Simulation summary

Mg2Cd2ZnS5 (Imm2) by PBEsol => transverse sound velocity v_t of the polycrystalline aggregate 2.333 km s⁻¹, Debye temperature Θ_D from the average sound velocity 276.2 K
Ba4Mg3Si4Sr (Pm) by MACE-MPA-0 (machine-learned potential) => transverse sound velocity v_t of the polycrystalline aggregate 2.222 km s⁻¹, Debye temperature Θ_D from the average sound velocity 237.2 K
Ag2ZnAlTe4 (Aem2) by PET-OMat-S (machine-learned potential) => transverse sound velocity v_t of the polycrystalline aggregate 1.467 km s⁻¹, Debye temperature Θ_D from the average sound velocity 156.6 K
Al2As2Ga2PSb (Fmm2) by GFN1-xTB (tight binding) => transverse sound velocity v_t of the polycrystalline aggregate 2.419 km s⁻¹, Debye temperature Θ_D from the average sound velocity 281.9 K
CdHgSe2Te2Zn2 (Pm) by PET-MAD-S 1.6 (machine-learned potential) => transverse sound velocity v_t of the polycrystalline aggregate 1.708 km s⁻¹, Debye temperature Θ_D from the average sound velocity 186.1 K
BiCa2LaO6 (C2/m) by PBEsol => transverse sound velocity v_t of the polycrystalline aggregate 2.878 km s⁻¹, Debye temperature Θ_D from the average sound velocity 389.4 K
BeCd3Te2Se2 (Cmm2) by BEEF-vdW => transverse sound velocity v_t of the polycrystalline aggregate 1.795 km s⁻¹, Debye temperature Θ_D from the average sound velocity 193.0 K
Mg4Sn3GeP8 (P1) by PBEsol => transverse sound velocity v_t of the polycrystalline aggregate 2.800 km s⁻¹, Debye temperature Θ_D from the average sound velocity 322.9 K
BaCa3ClSbTe2 (Immm) by PBEsol => transverse sound velocity v_t of the polycrystalline aggregate 2.173 km s⁻¹, Debye temperature Θ_D from the average sound velocity 223.7 K
Ag3C3N3STe2 (Cm) by PET-MAD-S 1.6 (machine-learned potential) => transverse sound velocity v_t of the polycrystalline aggregate 1.195 km s⁻¹, Debye temperature Θ_D from the average sound velocity 134.0 K
Ga3Ge3LuO14Si (C2/m) by PBEsol => transverse sound velocity v_t of the polycrystalline aggregate 2.744 km s⁻¹, Debye temperature Θ_D from the average sound velocity 431.6 K
B2LuO6Sc (R-3) by r2SCAN => transverse sound velocity v_t of the polycrystalline aggregate 3.833 km s⁻¹, Debye temperature Θ_D from the average sound velocity 578.6 K
Ru2PtAg (Pmmm) by PBEsol => transverse sound velocity v_t of the polycrystalline aggregate 2.736 km s⁻¹, Debye temperature Θ_D from the average sound velocity 373.0 K
Al3CoRh2 (P4/mmm) by PBEsol => transverse sound velocity v_t of the polycrystalline aggregate 3.884 km s⁻¹, Debye temperature Θ_D from the average sound velocity 553.6 K
SnV4W (Cmmm) by PET-MAD-S 1.6 (machine-learned potential) => transverse sound velocity v_t of the polycrystalline aggregate 2.800 km s⁻¹, Debye temperature Θ_D from the average sound velocity 379.0 K
Sc4HfTiO10 (Amm2) by SevenNet-l3i5+D3(BJ) (machine-learned potential) => transverse sound velocity v_t of the polycrystalline aggregate 3.618 km s⁻¹, Debye temperature Θ_D from the average sound velocity 514.0 K
In4GaBSb6 (C222) by PBEsol => transverse sound velocity v_t of the polycrystalline aggregate 2.019 km s⁻¹, Debye temperature Θ_D from the average sound velocity 215.2 K
Ni2Si3V (I-42d) by SevenNet-l3i5 (machine-learned potential) => transverse sound velocity v_t of the polycrystalline aggregate 2.651 km s⁻¹, Debye temperature Θ_D from the average sound velocity 377.1 K
CoGe4Ir3Ta4 (Pm) by PET-OMat-S (machine-learned potential) => transverse sound velocity v_t of the polycrystalline aggregate 2.335 km s⁻¹, Debye temperature Θ_D from the average sound velocity 313.7 K
Cu4Ni3Rh (I4/mmm) by PBEsol => transverse sound velocity v_t of the polycrystalline aggregate 2.631 km s⁻¹, Debye temperature Θ_D from the average sound velocity 392.6 K
GaIn3S4Te2 (Cm) by PBEsol => transverse sound velocity v_t of the polycrystalline aggregate 1.647 km s⁻¹, Debye temperature Θ_D from the average sound velocity 175.6 K